Task: estimate the rev-vdW-DF2 result for ZrHfSe2Te2 (space group P2/m).
Answer: unit cell volume 169.8 Å³ and number of atoms in the cell 6

Q: What does vdW-DF3-opt2 give for YZr2N3 (space group P-3m1)?
A: The unit cell volume is 76.33 Å³ and the number of atoms in the cell is 6.

Task: estimate the PBE result for SmBi2O4Cl (space group P4/mmm).
Answer: volume of the unit cell 142.0 Å³ and number of atoms in the cell 8

Task: estimate the r2SCAN+rVV10 result for sulfurous anhydride (space group Aea2).
Answer: unit-cell volume 203.5 Å³ and number of atoms in the cell 12